First-principles data

With r²SCAN+rVV10, we obtain for HgHfSe$_2$ (R$\bar{3}$m) a hull distance of 45 meV atom⁻¹, a cohesive energy (E$_{coh}$) of 4.32 eV/atom, a mass per unit volume of 8.33 g/cc and a ΔH$_f$ (incl. SOC) of -1.092 eV/atom.
With PET-OMat-S (machine-learned potential), we obtain for HfTiNi$_2$Ge$_2$ (R3m) a cell volume per atom of 15.9 Å³/atom.
Calculations on orthorhombic perovskite SrSnO$_3$ (Pnma) with r²SCAN+rVV10 yield a B$_0$ of 167 GPa.
With r²SCAN with HSE06 band edges, we obtain for the point defect Al$_{\mathrm{i}}$ in YAG (Y$_3$Al$_5$O$_{12}$) (remark: further charges may be stable) an E$_{ZPL}$ (hole capture, initial charge +2) of 5.07 eV, a relaxation energy for hole capture in charge state +2 of 2.14 eV, an average phonon energy ⟨ħω⟩ for hole trapping at a defect of charge +2 of 57 meV, a lower-bound Huang-Rhys factor for capture of a hole by the defect with charge +2 of 37.8, a classical barrier for nonradiative hole capture in charge state +2 of 1.00 eV and a peak emission energy E$_{em}$ for hole capture at charge +2 (if radiative) of 2.93 eV.
Calculations on Mn$_2$Fe$_5$Al (P4/mmm) with DFT (r2SCAN) yield an average formation energy E$_f$ for a vacancy set of 2.01 eV.
Calculations on Bi$_2$PdO$_4$ (P4/ncc) with DFT (r2SCAN) yield a hull distance of 0.0 meV atom⁻¹, a cohesive energy (E$_{coh}$) of 3.96 eV/atom, a mass per unit volume of 8.77 g/cc and a ΔH$_f$ (incl. SOC) of -0.984 eV/atom. Experiment gives it a density of 8.937 g/cm³ (tetragonal, Bi2CuO4 type, X-ray density, X-ray diffraction).
Calculations on AgHgI (Pm) with hybrid DFT (HSE06) yield a calculated band gap of 0.96 eV.
With DFT (r2SCAN), we obtain for TiTa$_2$Al$_2$ (P4/mbm) a Fermi-level density of states of 0.55 per eV per atom.
With r²SCAN+U, we obtain for Sr$_3$CoMn$_2$O$_9$ (C2/m) a zz component of the Co electric-field-gradient tensor in its principal axis system of 19.4 ×10²¹ V/m², an asymmetry parameter of the electric field gradient at Co of 0.17, a magnitude of the Co quadrupole coupling constant of 197 MHz, a highest zero-field quadrupole resonance frequency of the Co nuclei of 42.1 MHz, a zz component of the Mn electric-field-gradient tensor in its principal axis system of -0.53 ×10²¹ V/m² and an asymmetry parameter of the electric field gradient at Mn of 0.28.
Calculations on holes in NdN (Fm-3m) with hybrid DFT (HSE06) yield a maximum power factor divided by relaxation time at 300 K with a Seebeck coefficient magnitude of at least 100 μV/K of 27 ×10¹⁰ W/(m K² s).
Calculations on Cr2V2OF6 (Fd-3m) with r²SCAN+U yield a first-neighbor distance r(V–F) of 2.03 Å and a first-neighbor distance r(Cr–O) of 2.20 Å.
Calculations on double perovskite Sr$_2$EuRuO$_6$ (temperature: 600 K) with DFT (r2SCAN) yield a median phonon mean free path for heat conduction of 11 nm, a median v$_g$ (heat carriers) of 2.7 km s⁻¹ and a median relaxation time of heat-carrying phonons of 3.6 ps.
With DFT (r2SCAN), we obtain for Sc$_2$Nb$_4$Sn$_3$C$_3$ (C2/c) a zz component of the Sc electric-field-gradient tensor in its principal axis system of -0.92 ×10²¹ V/m², an asymmetry parameter of the electric field gradient at Sc of 0.97, a magnitude of the Sc quadrupole coupling constant of 4.88 MHz and a highest zero-field quadrupole resonance frequency of the Sc nuclei of 0.939 MHz.
Calculations on a (010)-oriented La$_4$ZnTe$_3$ surface (Cmmm) with DFT (r2SCAN) yield a γ$_{surf}$ of 0.54 J/m^2.
Calculations on Sc$_3$NiRu$_2$ (Cmmm) with DFT (r2SCAN) yield a number of electrons in occupied 3d states per Sc atom of 1.8, a centroid of the occupied Sc 3d PDOS (E$_F$ = 0) of -1.92 eV, a number of electrons in occupied 3d states per Ni atom of 8.9, a centroid of the occupied Ni 3d PDOS (E$_F$ = 0) of -1.82 eV, a number of electrons in occupied 4d states per Ru atom of 7.6 and a centroid of the occupied Ru 4d PDOS (E$_F$ = 0) of -1.83 eV.
Calculations on BaCaMgP$_2$ (Cmc2$_1$) (temperature: 600 K) with r²SCAN+rVV10 yield a 50% thermal conductivity accumulation frequency at 100 nm grain size of 58 cm^-1 and a 90% thermal conductivity accumulation frequency at 100 nm grain size of 220 cm^-1.